Sr$_3$CuAg$_2$As$_3$ (R32), 4 GPa by r2SCAN meta-GGA → volume 22.9 Å³ per atom
CaZn2Al2 (I4/mmm) by r2SCAN meta-GGA (remark: without LO-TO splitting) → highest zone-center phonon frequency 275 cm⁻¹
AgCuAl$_2$Te$_4$ (I$\bar{4}$), at a temperature of 300 K by r²SCAN+rVV10 → median free path (heat carriers) 120 nm, median speed (heat carriers) 1.8 km/s, median lifetime (heat carriers) 61 ps
CaRhSi$_2$ (Pnma) by r2SCAN meta-GGA → electrons per atom (filled shells, Rh 4d) 8.5, band centre from the Fermi level (filled shells, Rh 4d) -2.91 eV, electrons per atom (filled shells, Si 3p) 3.1, band centre from the Fermi level (filled shells, Si 3p) -3.32 eV
CsFeInH$_6$ (P312) by r2SCAN meta-GGA → electrons per atom (filled shells, Cs 5p) 5.9, band centre from the valence band top (filled shells, Cs 5p) -9.45 eV, electrons per atom (filled shells, Fe 3d) 7.2, band centre from the valence band top (filled shells, Fe 3d) -0.90 eV, electrons per atom (filled shells, In 5s) 1.0, band centre from the valence band top (filled shells, In 5s) -6.00 eV
shannonite (dilead oxycarbonate), holes by HSE06 + SOC → Seebeck coefficient at 300 K (doping 1e+18 per cm³) 645 μV/K, Seebeck coefficient at 300 K (doping 1e+19 per cm³) 447 μV/K, Seebeck coefficient at 300 K (doping 1e+20 per cm³) 253 μV/K, Seebeck coefficient at 300 K (doping 1e+21 per cm³) 89 μV/K
C$_{12}$H$_8$O$_4$ (P$\bar{1}$) by r²SCAN+rVV10 → electron mass (at 12° from [01−1]) 0.91 m_e, electron mass (at 3° from a) 2.2 m_e, electron mass (at 16° from [011]) 5.1 m_e
Ti$_2$W$_3$ (R$\bar{3}$m), ε$_{biax}$ = +3% in the (0001) plane, all other strains zero by DFT-LDA → calculated band gap 0.00 eV
Sc$_4$SnSiN (Cmcm) by r2SCAN meta-GGA → quadrupole coupling size (N) 1.26 MHz, highest NQR line (N) 0.944 MHz
L12 NbRh$_3$, (110) in-plane biaxial strain of +1.5% by PET-OMat-S (machine-learned potential) (remark: without LO-TO splitting) → highest zone-center phonon frequency 209 cm⁻¹
RbLi₅Nb₆O₁₂ (P3̄) by r2SCAN meta-GGA → mean surface energy of the equilibrium shape 0.71 J/m², share of the equilibrium shape on its main form of face 69 %, flatness of the equilibrium shape 4.1, elongation of the equilibrium shape 1, sphericity of the equilibrium shape 0.64, formation energy of a 5 nm particle -2.400 eV per atom
CaRh2Ge2 (I4/mmm), holes by r²SCAN + SOC (remark: The undoped crystal's own electrons and holes change the coefficient by 10 μV/K or more up to 10²¹ per cm³ at 300 K, up to 10²¹ at 600 K and up to 10²¹ at 900 K, and the second set's often at heavier doping and lower temperature too. Those values hang on the overlap, and on giving electrons and holes the same relaxation time. HSE06 gives these bands no gap) → Seebeck coefficient at 600 K (doping 1e+18 per cm³) 1 μV/K, Seebeck coefficient at 600 K (doping 1e+19 per cm³) 1 μV/K, Seebeck coefficient at 600 K (doping 1e+20 per cm³) 1 μV/K, Seebeck coefficient at 600 K (doping 1e+21 per cm³) 0 μV/K
BaCu$_2$Bi$_2$ (P4/nmm) by OFR2 → formation energy -0.37 eV per atom
TlBaPSe$_4$ (P2$_1$/m) by r²SCAN+rVV10 → distance to the next valence band 0.08 eV
CrNi$_{14}$Ga (P4/mmm) by r2SCAN meta-GGA → electrons per atom (filled shells, Ga 4p) 2.7, band centre from the Fermi level (filled shells, Ga 4p) -4.48 eV
Cs$_2$(N$_3$)Br (P4/mbm) by r²SCAN+rVV10 → bulk over shear modulus 1.92, longitudinal sound speed 2.86 km/s, transverse sound speed 1.58 km/s, mean sound speed 1.76 km/s, Debye temperature 176 K, minimum lattice thermal conductivity 0.38 W/(m K)